- CeRu2CP (Cmcm): r²SCAN C11 266 GPa, C12 133 GPa, C13 120 GPa, C22 380 GPa, C23 126 GPa, C33 312 GPa
- monoclinic NaMg(SO4)F·2H2O (P2_1/m): r²SCAN C46 -10.2 GPa
- La3Ge3Si (Imm2): r²SCAN C44 41.1 GPa, C55 30.7 GPa, C66 72.7 GPa
- triclinic C5H8N2O5 (P-1): r²SCAN+rVV10 C24 -9.7 GPa, C25 -0.5 GPa, C26 16.6 GPa, C34 -2.0 GPa, C35 0.9 GPa, C36 0.8 GPa
- tetragonal GaAu4La2Si3 (P-4m2): r²SCAN C11 169 GPa, C12 66.7 GPa, C13 97.3 GPa, C33 151 GPa, C44 59.0 GPa, C66 44.4 GPa
- yavapaiite-type BaGeP2O8: r²SCAN C44 50.2 GPa, C55 45.1 GPa, C66 60.2 GPa, C15 -23.3 GPa, C25 -10.7 GPa, C35 -14.5 GPa
- monoclinic Nb7S12 (C2/m): r²SCAN+rVV10 C46 -0.1 GPa
- La2ScGe2 (Immm): r²SCAN C11 130 GPa, C12 38.9 GPa, C13 43.8 GPa, C22 99.3 GPa, C23 41.2 GPa, C33 116 GPa